First-principles data

Tb2SeS3 [Cc] was studied in DFT (r2SCAN), where its ρ_calc equals 6.44 g/cm^3.
Y2Hf5O13 [P-1] was studied in DFT (PBE), where its ρ_calc equals 8.69 g/cm^3 and its E_coh equals 7.51 eV per atom.